| Crystal | Symmetry | Theory | Remark | Result |
|---|---|---|---|---|
| orthorhombic NbTaV₂C₄ | Pmm2, no. 25 | DFT-PBEsol | - | unit cell volume (8 atoms) 79.51 Å³ |
| farringtonite Mg₃P₂O₈ | P2₁/c, no. 14 | MS2 | - | unit cell volume 316.2 Å³; number of formula units Z 2 |
| monoclinic PbSnLi₂Se₃ | Cm, no. 8 | DFT-HSE06 | - | unit cell volume 355.9 Å³; number of formula units Z 2 |
| tetragonal Zn₂La₃Si | P4/mmm, no. 123 | SG4 | - | unit cell volume (6 atoms) 148.6 Å³; volume per atom 24.77 Å³ |
| cubic AuCoRu₆ | Pm3̄, no. 200 | SevenNet-l3i5 (machine-learned potential) | - | unit cell volume (8 atoms) 114.3 Å³ |
| ZrTi3Si3Ge | Pm | PET-OMAD-S (machine-learned potential) | - | unit cell volume 124.0 Å³; number of formula units Z 1 |
| triclinic Nb₂TaSi₆ | P1, no. 1 | DFT-PBEsol | - | unit cell volume (Z = 2) 258.4 Å³; volume per atom 14.35 Å³ |
| LaAgGa2 | Pnma | DFT-r2SCAN | - | unit cell volume 338.2 Å³; number of formula units Z 4; volume per atom 21.14 Å³ |
| orthorhombic YCa₂OF₅ | Imm2, no. 44 | DFT-PBEsol | - | unit cell volume (Z = 2) 236.9 Å³; volume per atom 13.16 Å³ |
| tetragonal Mg₅Pb₅Ag₈Li₂S₂₀ | I4̄, no. 82 | r²SCAN+rVV10 | - | unit cell volume (Z = 2) 1912 Å³ |
| hexagonal TaN | P6₃mc, no. 186 | DFT-r2SCAN | - | unit cell volume (4 atoms) 52.00 Å³; volume per atom 13.00 Å³ |
| rhombohedral Zn₁₇La₂ | R3̄m, no. 166 | DFT-r2SCAN | - | unit cell volume (hexagonal axes) 930.2 Å³; number of formula units Z 3 |
| CaCd2 | P63/mmc | DFT-r2SCAN | - | unit cell volume (12 atoms) 298.2 Å³ |
| orthorhombic ZnHgCuBr₅ | C222, no. 21 | r²SCAN+rVV10 | - | unit cell volume 903.7 Å³; number of atoms in the cell 32 |
| orthorhombic IrLa | Cmcm, no. 63 | vdW-DF | - | unit cell volume 199.3 Å³; number of formula units Z 4 |
| triclinic Ag₂Au₃Pt₅ | P1, no. 1 | DFT-PBEsol | - | unit cell volume (Z = 1) 158.5 Å³ |
| orthorhombic Pb₃SiC | Ima2, no. 46 | DFT-r2SCAN | - | unit cell volume (20 atoms) 466.0 Å³; volume per atom 23.30 Å³ |
| monoclinic Pd₂PtCuCo₂Si₆ | Pm, no. 6 | DFT-PBEsol | doubtful: the cells may differ in a second way, such as a distortion that only some of them made, so their differences needn't come from the stated change | unit cell volume (Z = 1) 168.9 Å³ |
| tetragonal ZnLa₂O₂Te₂ | P4̄m2, no. 115 | DFT-r2SCAN | - | unit cell volume (Z = 1) 166.0 Å³; volume per atom 23.72 Å³ |
| orthorhombic VZn₂O₄F | Pmn2₁, no. 31 | r²SCAN+rVV10 | - | unit cell volume 269.9 Å³; number of atoms in the cell 16; volume per atom 16.87 Å³ |
| monoclinic Ba₂CaV₂O₁₈P₄ | Pc, no. 7 | DFT-r2SCAN | - | unit cell volume 719.3 Å³; number of atoms in the cell 54 |
| ThIr | Pnma | DFT-r2SCAN | - | unit cell volume (8 atoms) 188.2 Å³; volume per atom 23.53 Å³ |
| tetragonal NiCo₅Ir | I4mm, no. 107 | DFT-r2SCAN | - | unit cell volume (Z = 2) 159.6 Å³ |
| CdZnIn4Se4S4 | F-43m | r²SCAN+rVV10 | - | unit cell volume 1330 Å³; number of atoms in the cell 56 |
| C7H5IO | P21/c | r²SCAN+rVV10 | - | unit cell volume (Z = 4) 664.7 Å³ |
| orthorhombic AlInSb₂ | Pmn2₁, no. 31 | DFT-PBEsol | - | unit cell volume 252.5 Å³; number of formula units Z 2 |
| orthorhombic ordered Ga₀.₈Al₀.₂As | Imm2, no. 44 | SevenNet-0 (machine-learned potential) | - | unit cell volume (20 atoms) 474.6 Å³; volume per atom 23.73 Å³ |
| CaPrMn2O6 | P21/m | DFT-r2SCAN | - | unit cell volume (20 atoms) 221.8 Å³ |
| trigonal Bi₄SnS₇ | P3̄m1, no. 164 | rVV10 | - | unit cell volume 319.3 Å³; number of formula units Z 1 |
| rock-salt YSe | - | DFT-r2SCAN | - | unit cell volume (Z = 4) 191.1 Å³ |
| monoclinic W₂CuYO₈ | P2/c, no. 13 | HSEsol | - | unit cell volume (24 atoms) 287.8 Å³ |
| alpha-NbBiO₄ | - | DFT-r2SCAN | - | unit cell volume (Z = 4) 336.2 Å³ |